{"compound": "PdAgCuS₄ (palladium silver copper sulfide)", "space_group": "Imma", "method": "PET-MAD-S 1.6 (machine-learned potential)", "cell volume V (Z = 4) [Å³]": 522.1}
{"compound": "Mo₄Pt₃Cu intermetallic", "space_group": "Cmm2", "method": "r²SCAN", "cell volume V [Å³]": 236.6, "number of atoms in the cell": 16}
{"compound": "Ag₂Zn₂F₇ (silver zinc fluoride)", "space_group": "Fd3̄m", "method": "r²SCAN", "cell volume V [Å³]": 1117, "number of formula units Z": 8}
{"compound": "HfZr₂Cu intermetallic", "space_group": "P4/mmm", "method": "GGA-PBEsol", "cell volume V (Z = 1) [Å³]": 77.26, "volume per atom [Å³]": 19.31}
{"compound": "Mg2ZnGa5", "space_group": "Cmmm", "method": "r²SCAN", "cell volume V (Z = 2) [Å³]": 279.2}
{"compound": "CsErZnTe₃ (cesium erbium zinc telluride)", "space_group": "Cmcm", "method": "HSEsol", "cell volume V (Z = 4) [Å³]": 837.4}
{"compound": "YScO₃ (yttrium scandate)", "space_group": "Pmn2₁", "method": "HSE06", "cell volume V [Å³]": 232.2, "number of formula units Z": 4}
{"compound": "TiMnAl intermetallic", "space_group": "Cmcm", "method": "r²SCAN", "cell volume V (Z = 8) [Å³]": 368.4}
{"compound": "Zn3InGaSe6", "space_group": "R3m", "method": "GGA-PBEsol", "cell volume V (hexagonal axes, Z = 3) [Å³]": 775.6}
{"compound": "SrAg2Se2", "space_group": "P-3m1", "method": "r²SCAN", "cell volume V (Z = 1) [Å³]": 124.2}
{"compound": "KLaTiO4", "space_group": "P4/nmm", "method": "GGA-PBEsol", "cell volume V [Å³]": 195.6, "number of atoms in the cell": 14}
{"compound": "CaAu₂Al intermetallic", "space_group": "P6₃/mmc", "method": "r²SCAN", "cell volume V [Å³]": 166.7, "number of atoms in the cell": 8}
{"compound": "kesterite copper zinc germanium selenide", "method": "rev-vdW-DF2", "cell volume V (Z = 2) [Å³]": 355.2, "volume per atom [Å³]": 22.20}
{"compound": "MoH (molybdenum hydride)", "space_group": "F4̄3m", "method": "r²SCAN", "cell volume V [Å³]": 75.44, "number of formula units Z": 4}
{"compound": "SrCuPtGe2", "space_group": "I-4m2", "method": "r2SCAN+SOC", "cell volume V [Å³]": 192.5, "number of formula units Z": 2, "volume per atom [Å³]": 19.25}
{"compound": "Zn₂Ta₂O₇ (zinc tantalum oxide)", "space_group": "C2/c", "method": "r2SCANh", "cell volume V [Å³]": 550.9, "number of formula units Z": 4}
{"compound": "Cl₄In₂MgO₂", "space_group": "C2/m", "method": "vdW-DF-cx", "cell volume V (Z = 2) [Å³]": 363.1}
{"compound": "LiSc₂Ir intermetallic", "space_group": "P4/mmm", "method": "GGA-PBEsol", "cell volume V (4 atoms) [Å³]": 75.64, "volume per atom [Å³]": 18.91}
{"compound": "HfTa2V3N6", "space_group": "P-6m2", "method": "OFR2", "cell volume V (Z = 1) [Å³]": 116.5}
{"compound": "CaLaPd2Sb2", "space_group": "P-3m1", "method": "r²SCAN", "cell volume V (6 atoms) [Å³]": 150.5}
{"compound": "Fe₂CoPd intermetallic", "space_group": "P6̄m2", "method": "GGA-PBE", "cell volume V (Z = 1) [Å³]": 50.78}
{"compound": "C6H10ClNPbS2", "space_group": "P-1", "method": "PET-OMAD-S+D3(BJ) (machine-learned potential)", "cell volume V (42 atoms) [Å³]": 451.4}
{"compound": "AlB2", "space_group": "P6/mmm", "method": "GGA-PBEsol", "cell volume V (Z = 1) [Å³]": 25.48, "volume per atom [Å³]": 8.493}
{"compound": "HfRuAl2", "space_group": "I-4m2", "method": "LDA", "cell volume V (8 atoms) [Å³]": 121.1}
{"compound": "InS", "space_group": "P63/mmc", "method": "PET-OMat-S+D3(BJ) (machine-learned potential)", "cell volume V (8 atoms) [Å³]": 210.6}
{"compound": "WAl₂ intermetallic", "space_group": "Cmmm", "method": "GGA-PBE", "cell volume V (12 atoms) [Å³]": 183.8}
{"compound": "CoNiW₂As₄ (cobalt nickel tungsten arsenide)", "space_group": "P3̄m1", "method": "HSE06", "cell volume V [Å³]": 118.2, "number of formula units Z": 1, "volume per atom [Å³]": 14.77}
{"compound": "SrPd₂Ga₂ intermetallic", "space_group": "I4/mmm", "method": "GGA-PBEsol", "cell volume V [Å³]": 195.8, "number of atoms in the cell": 10, "volume per atom [Å³]": 19.58}
{"compound": "NiAl (nickel monoaluminide)", "space_group": "P2₁3", "method": "MACE-MPA-0 (machine-learned potential)", "cell volume V [Å³]": 98.18, "number of formula units Z": 4, "volume per atom [Å³]": 12.27}
{"compound": "InGaAlP3", "space_group": "Imm2", "method": "PET-OMat-S (machine-learned potential)", "cell volume V [Å³]": 271.1, "number of atoms in the cell": 12}
{"compound": "Mg₂Ag₆In intermetallic", "space_group": "P4₂/mnm", "method": "r²SCAN", "cell volume V [Å³]": 324.2, "number of atoms in the cell": 18}
{"compound": "C₃NV₆", "space_group": "R3", "method": "GGA-PBEsol", "cell volume V (hexagonal axes) [Å³]": 296.3, "number of formula units Z": 3, "volume per atom [Å³]": 9.877}